First-principles data

We ran RPA, on RPBE's structures on the (111) surface of L12 Pt3Ga (Pm-3m) and found that its E_ads^RPA(CO) is -1.41 eV.